HSE predicts that tetragonal barium molybdate has a unit cell volume (Z = 4) of 404.1 Å³ and a volume per atom of 16.84 Å³.
GGA-PBEsol gives ScCuAg2 in No. 99 a unit cell volume of 66.22 Å³, a number of atoms in the cell of 4 and a volume per atom of 16.55 Å³.
DFT-LDA gives CuSi in F-43m a unit cell volume (Z = 4) of 142.3 Å³.
GGA-PBE predicts that AgIn in No. 123 has a unit cell volume (2 atoms) of 42.55 Å³ and a volume per atom of 21.27 Å³.
r²SCAN predicts that BaCu2S2 in No. 141 has a unit cell volume (20 atoms) of 500.0 Å³.
r2SCAN+D4 gives (HNO3)(XeF2) in Pnma a unit cell volume of 463.7 Å³ and a number of atoms in the cell of 32.
r²SCAN gives Sn3Ge5 in P-43m a unit cell volume of 218.1 Å³ and a number of atoms in the cell of 8.
GGA-PBEsol predicts that GeSiP2O in No. 9 has a unit cell volume (20 atoms) of 371.8 Å³.
optB86b-vdW predicts that Ge3Se4 in No. 14 has a unit cell volume (Z = 4) of 706.2 Å³ and a volume per atom of 25.22 Å³.
GGA-PBEsol gives RuCu3 in P4/mmm a unit cell volume (Z = 1) of 48.01 Å³.
r²SCAN gives C15 CeOs2 a unit cell volume (Z = 8) of 437.5 Å³.
GGA-PBEsol predicts that Cs4HfSnCl12 in No. 166 has a unit cell volume (hexagonal axes, Z = 3) of 1657 Å³.
r²SCAN predicts that HfZr2Pd in P4/mmm has a unit cell volume of 81.80 Å³ and a number of formula units Z of 1.
r²SCAN gives K2Sn2Ge2O7 in No. 164 a unit cell volume (Z = 1) of 221.1 Å³.
HSE gives ZrPdAuPb in F-43m a unit cell volume (16 atoms) of 313.8 Å³.
r²SCAN predicts that TiMoCrAl2C2 in No. 160 has a unit cell volume (hexagonal axes) of 261.0 Å³ and a number of formula units Z of 3.
GGA-PBEsol gives Mg3VRh4 in No. 123 a unit cell volume of 112.9 Å³ and a number of formula units Z of 1.
PBE+D3(BJ) predicts that Mo3WS8 in Imm2 has a unit cell volume of 415.3 Å³ and a number of formula units Z of 2.
optB88-vdW gives niobium diselenide in No. 166 a unit cell volume (hexagonal axes) of 210.3 Å³ and a number of formula units Z of 3.
PET-OMat-S (machine-learned potential) gives zinc silicon nitride in No. 160 a unit cell volume (hexagonal axes, Z = 3) of 129.1 Å³.
r²SCAN gives Ca2FeRu3Si2P2 in Ima2 a unit cell volume (Z = 4) of 637.5 Å³.
PBE+D3(BJ) gives CsBiO2 in R-3m a unit cell volume (hexagonal axes) of 246.2 Å³, a number of atoms in the cell of 12 and a volume per atom of 20.52 Å³.
PET-OMAD-S (machine-learned potential) gives Sc4YN5 in I4/mmm a unit cell volume of 236.7 Å³ and a number of atoms in the cell of 20.
r2SCAN+rVV10 predicts that Ag2HN in No. 160 has a unit cell volume (hexagonal axes) of 155.8 Å³ and a number of atoms in the cell of 12.